DFT results

HSE06 run on C7H7NO5U(01-1) surface [P-1, triclinic], outermost layer H (out of CH), subsurface H, C, a half layer of C, H, C, O, C (out of CH) and HN, from the bulk band edges finished: surface ionization energy = 6.77 eV
r²SCAN+rVV10 run on NaCHN4·H2O [Pmma, orthorhombic] finished: nearest neighbours (O–H) = 0.98 Å, nearest neighbours (C–H) = 1.08 Å, nearest neighbours (N–N) = 1.30 Å, nearest neighbours (C–N) = 1.33 Å, nearest neighbours (Na–O) = 2.35 Å